Calculated properties

formula & space group & case & theory & remark & formation energy of a close antisite pair [eV] \\
\hline
BN & F$\bar{4}$3m, cubic & pair of B_N and N_B antisite defects, charge: 0 & r2SCAN & - & 11.60 \\
K2NiF4-type Ca$_{2}$SiO$_{4}$ & I4/mmm, tetragonal & pair of Ca_Si and Si_Ca antisite defects, charge: 0 & r2SCAN & - & 6.22 \\
Al$_{5}$Co$_{6}$Ge & Cmmm, orthorhombic & pair of Al_Ge and Ge_Al antisite defects, charge: 0 & r2SCAN & - & 0.01 \\
BaNb2O6 & Pbam & Ba and Nb on each other's sites, charge: 0 & r2SCAN & ends as another defect, in which an exchanged atom lies far from the site that it was given & 5.51 \\
Cu$_{6}$TiSc$_{5}$ & Immm, orthorhombic & pair of Sc_Ti and Ti_Sc antisite defects, charge: 0 & r2SCAN & - & -0.05 \\
Cd$_{2}$BiAg$_{3}$O$_{6}$ & C2/m, monoclinic & pair of Ag_Cd and Cd_Ag antisite defects, charge: 0 & r2SCAN & - & 1.58 \\
Aurivillius-phase W$_{2}$Bi$_{2}$O$_{9}$ & Pbcn, orthorhombic & pair of Bi_W and W_Bi antisite defects, charge: 0 & r2SCAN & - & 2.72 \\
GaAuMg & P$\bar{6}$2m, hexagonal & pair of Au_Ga and Ga_Au antisite defects, charge: 0 & r2SCAN & - & 0.60 \\